Computed values

Compound, Symmetry, System, Theory, Adsorption energy of whole CH4 in r2SCAN [eV]
Mn2TiO4, P4322, (001) surface, r2SCAN, -0.11